SevenNet-l3i5 (machine-learned potential) predicts that Cu$_2$InLi$_6$ (Immm, no. 71) has a volume of the conventional unit cell (18 atoms) of 274.0 Å³. vdW-DF2 gives CIN (R3m, no. 160) a volume of the conventional unit cell (hexagonal axes) of 248.6 Å³ and a number of atoms in the cell of 9. DFT (LDA) gives Cl$_4$Pb (I-42m, no. 121) a volume of the conventional unit cell (Z = 2) of 269.0 Å³ and a volume per atom of 26.90 Å³. r²SCAN+D3(BJ) gives Sc2S2BrI (Pmm2) a volume of the conventional unit cell (6 atoms) of 164.6 Å³. Tersoff (force field) predicts that GeSi$_3$ (P-4m2, no. 115) has a volume of the conventional unit cell of 82.56 Å³ and a number of formula units Z of 1. DFT-r2SCAN predicts that Ti11Si6Te2 (Cmce) has a volume of the conventional unit cell of 1236 Å³ and a number of atoms in the cell of 76. PET-OMat-S+D3(BJ) (machine-learned potential) predicts that HgZnTe2 (Pna21) has a volume of the conventional unit cell of 502.6 Å³ and a number of atoms in the cell of 16. DFT-PBEsol gives Ga3Al5N7As (P3m1) a volume of the conventional unit cell of 197.1 Å³, a number of formula units Z of 1 and a volume per atom of 12.32 Å³. N12 predicts that AuCo$_6$Cu (P2/m, no. 10) has a volume of the conventional unit cell (8 atoms) of 92.49 Å³ and a volume per atom of 11.56 Å³. DFT-PBEsol predicts that Ga4Sn2TeS (I-4) has a volume of the conventional unit cell (16 atoms) of 433.2 Å³ and a volume per atom of 27.08 Å³. CHGNet 0.3.0 (machine-learned potential) predicts that ordered FeAl$_{1.5}$Ga$_{0.5}$ (C2, no. 5) has a volume of the conventional unit cell (12 atoms) of 156.4 Å³. DFT-PBEsol gives Al$_3$As$_4$P$_2$Sb$_3$ (Cm, no. 8) a volume of the conventional unit cell (Z = 2) of 567.8 Å³. r²SCAN+SOC predicts that Cd$_5$Rb (P6/mmm, no. 191) has a volume of the conventional unit cell (Z = 1) of 163.7 Å³. GFN1-xTB (tight binding) gives 2H-SSeW a volume of the conventional unit cell of 106.6 Å³ and a number of atoms in the cell of 6. rVV10 gives Mo4ReS9Te (Cm) a volume of the conventional unit cell (30 atoms) of 582.8 Å³ and a volume per atom of 19.43 Å³. rMS-RPBEl predicts that B$_4$Fe$_4$PdPt (P4/m, no. 83) has a volume of the conventional unit cell (10 atoms) of 96.99 Å³. DFT-r2SCAN gives BaGa$_6$Pd (P4/mmm, no. 123) a volume of the conventional unit cell (Z = 1) of 161.8 Å³. DFT-r2SCAN predicts that As$_2$CrNi (P-3m1, no. 164) has a volume of the conventional unit cell (4 atoms) of 61.44 Å³. HSE03 gives U2W (I4/mmm) a volume of the conventional unit cell (6 atoms) of 111.7 Å³. PET-OMAD-S (machine-learned potential) gives cubic CaO$_3$Ti a volume of the conventional unit cell (5 atoms) of 56.61 Å³ and a volume per atom of 11.32 Å³. HSE06+D3 predicts that chalcopyrite CuGaTe$_2$ (I-42d, no. 122) has a volume of the conventional unit cell (16 atoms) of 419.8 Å³. DFT-r2SCAN gives CoMoSi (P-62m, no. 189) a volume of the conventional unit cell (Z = 3) of 113.1 Å³. DFT-PBEsol gives Cr$_6$S (P-31m, no. 162) a volume of the conventional unit cell (7 atoms) of 83.64 Å³ and a volume per atom of 11.95 Å³. DFT-r2SCAN gives HgMgS$_3$Zn (Pmm2, no. 25) a volume of the conventional unit cell (12 atoms) of 271.4 Å³ and a volume per atom of 22.61 Å³.